DFT results

Formula & Symmetry & Method & Result \\
\hline
Heusler InMnNi$_2$ & - & r2SCAN meta-GGA & mean on site force constant (Ni) 104 N/m; mean on site force constant (Mn) 116 N/m; mean on site force constant (In) 170 N/m \\
calcium tin nitride Ca$_7$SnN$_6$ & Ibam & r2SCAN meta-GGA & mean on site force constant (Ca) 122 N/m; mean on site force constant (Sn) 365 N/m; mean on site force constant (N) 144 N/m \\
barium chromium oxide Ba$_3$CrO$_6$ & Cmc2$_1$ & r2SCAN meta-GGA & mean on site force constant (Ba) 110 N/m; mean on site force constant (Cr) 976 N/m; mean on site force constant (O) 196 N/m \\
rammelsbergite (NiAs2) & Pnnm & r2SCAN meta-GGA & mean on site force constant (Ni) 194 N/m; mean on site force constant (As) 164 N/m \\
strontium oxide SrO$_3$ & Aea2 & r2SCAN meta-GGA & mean on site force constant (Sr) 124 N/m; mean on site force constant (O) 213 N/m \\
Ba$_2$PCl & R$\bar{3}$m & r²SCAN+rVV10 & mean on site force constant (Ba) 66 N/m; mean on site force constant (P) 74 N/m; mean on site force constant (Cl) 27 N/m \\
Ti-Co-Bi compound Ti$_4$CoBi$_2$ & I4/mcm & r2SCAN meta-GGA & mean on site force constant (Ti) 111 N/m; mean on site force constant (Co) 116 N/m; mean on site force constant (Bi) 106 N/m \\
W$_2$SeS$_3$ & Pm & r²SCAN+rVV10 & mean on site force constant (W) 427 N/m; mean on site force constant (Se) 214 N/m; mean on site force constant (S) 225 N/m \\
ilmenite cadmium metatitanate & - & r2SCAN meta-GGA & mean on site force constant (Cd) 142 N/m; mean on site force constant (Ti) 349 N/m; mean on site force constant (O) 194 N/m \\
SbF3 & Pnma & r²SCAN+rVV10 & mean on site force constant (Sb) 303 N/m; mean on site force constant (F) 110 N/m \\
lautite (CuAsS) & Pnma & r2SCAN meta-GGA & mean on site force constant (Cu) 74 N/m; mean on site force constant (As) 166 N/m; mean on site force constant (S) 149 N/m \\
BaS$_2$F$_{10}$ & C2/c & r²SCAN+rVV10 & mean on site force constant (Ba) 96 N/m; mean on site force constant (S) 526 N/m; mean on site force constant (F) 145 N/m \\
Cd$_3$Mg$_2$TeS$_4$ & I$\bar{4}$m2 & r²SCAN+rVV10 & mean on site force constant (Mg) 106 N/m; mean on site force constant (Cd) 93 N/m; mean on site force constant (Te) 123 N/m; mean on site force constant (S) 122 N/m \\
zirconium tin selenide ZrSn$_2$Se$_4$ & Pbam & r²SCAN+rVV10 & mean on site force constant (Zr) 123 N/m; mean on site force constant (Sn) 83 N/m; mean on site force constant (Se) 97 N/m \\
Ba$_2$YB$_2$O$_6$Cl & P2$_1$/m & r2SCAN meta-GGA & mean on site force constant (Ba) 92 N/m; mean on site force constant (Y) 250 N/m; mean on site force constant (B) 620 N/m; mean on site force constant (O) 300 N/m; mean on site force constant (Cl) 36 N/m \\
magnesium zinc nitride Mg$_2$ZnN$_2$ & I4/mmm & r2SCAN meta-GGA & mean on site force constant (Mg) 140 N/m; mean on site force constant (Zn) 230 N/m; mean on site force constant (N) 216 N/m \\
potassium lanthanum niobium oxide KLa$_2$NbO$_6$ & C2/m & r2SCAN meta-GGA & mean on site force constant (K) 51 N/m; mean on site force constant (La) 196 N/m; mean on site force constant (Nb) 609 N/m; mean on site force constant (O) 171 N/m \\
B33 titanium nickelide & Cmcm & r2SCAN meta-GGA & mean on site force constant (Ti) 137 N/m; mean on site force constant (Ni) 120 N/m \\
hafnium vanadium germanide HfVGe & I4/mmm & r2SCAN meta-GGA & mean on site force constant (Hf) 190 N/m; mean on site force constant (V) 169 N/m; mean on site force constant (Ge) 201 N/m \\
CaGa2As2O7 & R32 & r2SCAN meta-GGA & mean on site force constant (Ca) 95 N/m; mean on site force constant (Ga) 389 N/m; mean on site force constant (As) 407 N/m; mean on site force constant (O) 244 N/m \\
eta-trimanganese dinitride & I4/mmm & r2SCAN meta-GGA & mean on site force constant (Mn) 174 N/m; mean on site force constant (N) 186 N/m \\
aluminum(III) oxide & Pna2$_1$ & r2SCAN meta-GGA & mean on site force constant (Al) 367 N/m; mean on site force constant (O) 305 N/m \\
barium copper oxide Ba$_2$Cu$_3$O$_5$ & Cmmm & r2SCAN meta-GGA & mean on site force constant (Ba) 107 N/m; mean on site force constant (Cu) 211 N/m; mean on site force constant (O) 132 N/m \\
Tl3AsSe3 & R3m & r²SCAN+rVV10 & mean on site force constant (Tl) 27 N/m; mean on site force constant (As) 154 N/m; mean on site force constant (Se) 76 N/m \\